Calculated properties

According to r2SCAN, RbLuTa2O7 (space group R3) has a total magnetic moment of 0.00 μB per formula unit.

According to r2SCAN, Zr3Pt2CuIn2Sb (space group Cm, monoclinic) has a total magnetic moment of 0.00 μB per formula unit.

At the PBEsol level, LiH6AsO6 (space group P31c) shows a total magnetic moment of 0.00 μB per formula unit.

At the r2SCAN level, Y4In (space group C2/m, monoclinic) shows a total magnetic moment of 1.08 μB per formula unit.

At the r2SCAN level, CrMo2Fe6Si3 (space group Immm) (remark: doubtful: it relaxed to a cell whose proportions differ from the given one's by over 8%; another spin order may be lower) shows a total magnetic moment of 4.38 μB per formula unit.

According to PBEsol, Ca3PBrCl2 (space group P4/mmm) has a total magnetic moment of 0.00 μB per formula unit.

According to optB88-vdW, VFe3 (space group Fmmm, orthorhombic) (remark: doubtful; another spin order may be lower) has a total magnetic moment of 5.21 μB per formula unit.

According to r2SCAN, Ce2ONS (space group P3m1, trigonal) has a total magnetic moment of 1.0 μB per formula unit.

At the rVV10 level, VNbS4 (space group P-6m2, hexagonal) (remark: another spin order may be lower) shows a total magnetic moment of 1.15 μB per formula unit.

At the r2SCAN+rVV10 level, As2Te3 (space group R3c) shows a total magnetic moment of 0.00 μB per formula unit.

According to rev-vdW-DF2, BaHSCl (space group C2/m, monoclinic) has a total magnetic moment of 0.00 μB per formula unit.

At the HISS level, CsUAuSe3 (space group Cmcm) shows a total magnetic moment of 2.00 μB per formula unit.

At the r2SCAN level, SmIr2B2 (space group Fddd, orthorhombic) (remark: 4f moments left out) shows a total magnetic moment of 0.00 μB per formula unit.

According to r2SCAN, Mn2GeS4 (space group I-4, tetragonal) has a total magnetic moment of 0.00 μB per formula unit.

At the r2SCAN level, Cs4Sc2S5 (space group P-1) shows a total magnetic moment of 0.00 μB per formula unit.

According to r2SCAN, MgNi2O3 (space group Cmmm, orthorhombic) (remark: another spin order may be lower) has a total magnetic moment of 1.23 μB per formula unit.

According to LDA (VWN), Fe3Co2 (space group Fmmm, orthorhombic) (remark: another spin order may be lower) has a total magnetic moment of 10.75 μB per formula unit.

According to r2SCAN, Pt4GeV (space group P-6m2, hexagonal) (remark: another spin order may be lower) has a total magnetic moment of 1.89 μB per formula unit.

According to r2SCAN, TaW5 (space group Cmmm, orthorhombic) has a total magnetic moment of 0.00 μB per formula unit.

According to HSE06, brannerite-type MnV2O6 (space group C2/m) has a total magnetic moment of 5.00 μB per formula unit.

At the r2SCAN+U+rVV10 level, LiTiCl3 (space group Fddd) shows a total magnetic moment of 0.00 μB per formula unit.

According to HSE06, LaB3O6 (space group Pca21) has a total magnetic moment of 0.00 μB per formula unit.

According to r2SCAN+rVV10, SrSe (space group F-43m, cubic) has a total magnetic moment of 0.00 μB per formula unit.

At the revPBE level, Cr2HfAlN4 (space group P2/m) (remark: another spin order may be lower) shows a total magnetic moment of 5.10 μB per formula unit.